Calculated properties

Task: estimate the r²SCAN with HSE06 band edges result for Li on Mg's site in rutile MgF2 (space group P42/mnm) (in the growth that favours it most) (remark: further charges may be stable).
Answer: defect formation energy with EF halfway between the VBM and CBM -0.89 eV

Task: estimate the r²SCAN with HSE06 band edges result for a substitutional F impurity at the O site (F(O)) in Sc11Nb3O24 (space group P1) (1a site at x = 0.52, y = 0.74, z = 0.28, growth conditions giving the lowest defect formation energy) (remark: further charges may be stable).
Answer: defect formation energy with EF halfway between the VBM and CBM -1.02 eV

Task: estimate the r²SCAN+rVV10 with HSE06 band edges result for interstitial Cd in HgCd3Te4 (space group P-43m) (in the growth that favours it most).
Answer: defect formation energy with EF halfway between the VBM and CBM 1.12 eV

Task: estimate the r²SCAN+rVV10 with HSE06 band edges result for a Te self-interstitial (Te(i)) in ScInTe3 (space group Cmc21) (optimal growth conditions for forming the defect) (remark: further charges may be stable).
Answer: defect formation energy with EF halfway between the VBM and CBM 1.77 eV

Task: estimate the r²SCAN with HSE06 band edges result for a substitutional F impurity at the O site (F(O)) in Ba2PtZrO6 (space group Fm-3m) (optimal growth conditions for forming the defect).
Answer: defect formation energy with EF halfway between the VBM and CBM 1.45 eV

Task: estimate the r²SCAN with HSE06 band edges result for H in an interstitial position (H(i)) in K2CdO2 (space group Pbcn) (optimal growth conditions for forming the defect) (remark: further charges may be stable).
Answer: defect formation energy with EF halfway between the VBM and CBM 0.39 eV

Q: What does r²SCAN+rVV10 with HSE06 band edges give for an As vacancy (V(As)) in CdIn2GeAs4 (space group I-42m) (optimal growth conditions for forming the defect)?
A: The defect formation energy with EF halfway between the VBM and CBM is 1.98 eV.

Q: What does r²SCAN+rVV10 with HSE06 band edges give for a substitutional B impurity at the Si site (B(Si)) in orthorhombic SiS2 (space group Ibam) (optimal growth conditions for forming the defect) (remark: further charges may be stable)?
A: The defect formation energy with EF halfway between the VBM and CBM is 0.71 eV.

Task: estimate the r²SCAN with HSE06 band edges result for a substitutional F impurity at the S site (F(S)) in NdPS (space group Pnma) (4c site at fractional coordinates (0.01, 0.25, 0.32), growth optimized for forming this defect).
Answer: defect formation energy with EF halfway between the VBM and CBM 0.53 eV

Task: estimate the r²SCAN+rVV10 with HSE06 band edges result for antisite Si on the Cu sublattice (Si(Cu)) in stannite-type Cu2HgSiTe4 (optimal growth conditions for forming the defect).
Answer: defect formation energy with EF halfway between the VBM and CBM 2.03 eV

Q: What does r²SCAN with HSE06 band edges give for F on S's site in NaCuZrS3 (space group Cmcm) (site 8f at 0 0.37 0.56, in the growth that favours it most) (remark: further charges may be stable)?
A: The defect formation energy with EF halfway between the VBM and CBM is 0.84 eV.

Task: estimate the r²SCAN with HSE06 band edges result for a S self-interstitial (S(i)) in Zn3Se2S (space group Cc) (optimal growth conditions for forming the defect) (remark: further charges may be stable).
Answer: defect formation energy with EF halfway between the VBM and CBM 2.47 eV